First-principles data

compound	symmetry	theory	result
tetragonal CsRu<sub>2</sub>P<sub>2</sub>	I4/mmm, tetragonal	r2SCAN	cell volume V 229.6 Å³; number of atoms in the cell 10
trigonal Sn<sub>3</sub>SiO<sub>8</sub>	P3, trigonal	rigid-ion Morse (force field)	cell volume V 294.9 Å³; number of formula units Z 1
Co9Al2Ga	Immm	SevenNet-0 (machine-learned potential)	cell volume V 272.0 Å³; number of atoms in the cell 24
tetragonal La<sub>2</sub>AsSb	P4/mmm, tetragonal	PET-MAD-S 1.6 (machine-learned potential)	cell volume V (4 atoms) 128.7 Å³
Pd2InAl	Fm-3m	r2SCAN	cell volume V 254.4 Å³; number of atoms in the cell 16
orthorhombic ScInAl<sub>2</sub>N<sub>4</sub>	Imma, orthorhombic	MACE-MPA-0 (machine-learned potential)	cell volume V (32 atoms) 332.1 Å³
orthorhombic Nb<sub>5</sub>W	Cmmm, orthorhombic	PET-OMat-S (machine-learned potential)	cell volume V (12 atoms) 214.5 Å³
AuBe5-type ZrCu<sub>5</sub>	-	r2SCAN	cell volume V 317.9 Å³; number of atoms in the cell 24; volume per atom 13.24 Å³
cubic Mn<sub>2</sub>NbGa	Fm-3m, cubic	r2SCAN+rVV10	cell volume V (16 atoms) 236.5 Å³; volume per atom 14.78 Å³
RuO2	P42/mnm	PET-OMAD-S (machine-learned potential)	cell volume V 61.75 Å³; number of formula units Z 2
Sb2Se2Te	R-3m	rVV10	cell volume V (hexagonal axes, Z = 3) 450.4 Å³
triclinic NiV<sub>9</sub>O<sub>15</sub>	P-1, triclinic	r2SCAN	cell volume V (Z = 2) 494.5 Å³; volume per atom 9.890 Å³
triclinic FeV<sub>2</sub>S<sub>4</sub>	P1, triclinic	r2SCAN	cell volume V (28 atoms) 464.5 Å³; volume per atom 16.59 Å³
monoclinic Zr<sub>3</sub>Ta<sub>2</sub>C<sub>5</sub>	C2/m, monoclinic	MACE-MPA-0 (machine-learned potential)	cell volume V 244.7 Å³; number of atoms in the cell 20
tetragonal PaOS	P4/nmm, tetragonal	PBE	cell volume V 98.46 Å³; number of formula units Z 2
triclinic Pb<sub>2</sub>Ni<sub>2</sub>F<sub>15</sub>	P1, triclinic	r2SCAN	cell volume V (19 atoms) 249.3 Å³; volume per atom 13.12 Å³